Computed values

We ran DFT-PBEsol on NbSTe (space group F-43m) (on the lattice of PtSTe) and found that its mean nearest-neighbour (NN) spacing is 2.580 Å and its mean bond length between the Nb site and its 6 nearest neighbours is 2.662 Å.

We ran hybrid DFT (HSE06) on β-SrCN2 (shear strain of +3.6% between the [11-20] and [0001] directions) and found that its mean nearest-neighbour (NN) spacing is 1.580 Å, its minimum first-shell distance around C is 1.228 Å and its largest C–ligand distance in the first coordination shell is 1.228 Å.

We ran DFT (r2SCAN) on 2H-ZnS (shear strain of +4.5% between the [0001] and [11-20] directions) and found that its mean nearest-neighbour (NN) spacing is 2.328 Å, its minimum first-shell distance around S is 2.328 Å and its largest S–ligand distance in the first coordination shell is 2.342 Å.

When Zr2Al (space group I4/mcm) (on the lattice of Zr2Si) is calculated with DFT (r2SCAN), the mean nearest-neighbour (NN) spacing is 2.761 Å and the mean bond length between the Al site and its 10 nearest neighbours is 2.810 Å.

When monoclinic Sn4AuSb2 (100) (space group C2/m, no. 12) (11.9 Å slab) is calculated with DFT (r2SCAN), the mean nearest-neighbour (NN) spacing is 2.776 Å, the extent of the slab's atomic coordinates along the surface normal is 10.35 Å and the shortest interatomic distance is 2.728 Å.

When an atomically thin sheet of monoclinic SnKFBr2 (space group P2_1/m, no. 11) (number of layers: 1) is calculated with HSE06+D3, the mean nearest-neighbour (NN) spacing is 2.560 Å, the thickness between the outermost atoms is 6.194 Å, the lattice constant a is 4.248 Å and the lattice constant b is 7.838 Å.

We ran DFT (r2SCAN) on tetragonal In4AuRh (101) (space group P4/mmm, no. 123) (14.8 Å slab) and found that its mean nearest-neighbour (NN) spacing is 2.737 Å, its extent of the slab's atomic coordinates along the surface normal is 13.02 Å and its shortest interatomic distance is 2.684 Å.

We ran DFT (r2SCAN) on trigonal Cd3Ir2 (space group P-3m1, no. 164) (in the unit cell of Ir2In3) and found that its mean nearest-neighbour (NN) spacing is 2.706 Å and its mean first-shell distance at the Cd site is 2.948 Å.

We ran hybrid DFT (HSE06) on AlGa3P4 (space group P3m1) (+1.8% shear strain between [0001] and [1-100]) and found that its mean nearest-neighbour (NN) spacing is 2.362 Å, its minimum first-shell distance around Ga is 2.361 Å and its largest Ga–ligand distance in the first coordination shell is 2.377 Å.

We ran r2SCAN+D3(BJ) on monoclinic PtSnS2Te2 (space group P2/m, no. 10) (uniaxial ε_[100] = -3.6%, ε_⊥ = 0) and found that its mean nearest-neighbour (NN) spacing is 2.530 Å, its minimum first-shell distance around Te is 2.684 Å and its largest Te–ligand distance in the first coordination shell is 2.847 Å.

We ran DFT (r2SCAN) on monoclinic Ga2Au4Y3 (001) (space group C2/m, no. 12) (7.7 Å slab) and found that its mean nearest-neighbour (NN) spacing is 2.682 Å, its extent of the slab's atomic coordinates along the surface normal is 5.711 Å and its shortest interatomic distance is 2.522 Å.

We ran DFT (r2SCAN) on cubic NiTaSi (space group F-43m, no. 216) (ε_biax = +2% in the (001) plane, all other strains zero) and found that its mean nearest-neighbour (NN) spacing is 2.470 Å, its minimum first-shell distance around Ni is 2.470 Å and its largest Ni–ligand distance in the first coordination shell is 2.470 Å.

We ran r2SCAN+D3(BJ) on 2H-NbSe2 and found that its mean nearest-neighbour (NN) spacing is 2.598 Å, its lattice constant a is 3.459 Å and its shortest interatomic distance involving Nb is 2.598 Å. When NbSe2 (P63/mmc) is measured, a = 3.45 Å (2H).

We ran DFT (r2SCAN) on tetragonal LiPt2Y (space group I4/mmm, no. 139) (in the unit cell of YPt2Cu) and found that its mean nearest-neighbour (NN) spacing is 2.863 Å and its mean bond length between the Li site and its 12 nearest neighbours is 2.883 Å.

We ran DFT (r2SCAN) on trigonal Sn2Ag7 (space group P-3m1, no. 164) (in the unit cell of Ag7Al2) and found that its mean nearest-neighbour (NN) spacing is 2.763 Å and its mean bond length between the Sn site and its 8 nearest neighbours is 2.796 Å.

We ran DFT-PBEsol on rhombohedral InSbTe2 (10-10) (space group R-3m, no. 166) (7.7 Å slab) and found that its mean nearest-neighbour (NN) spacing is 2.945 Å, its extent of the slab's atomic coordinates along the surface normal is 6.693 Å and its shortest interatomic distance is 2.807 Å.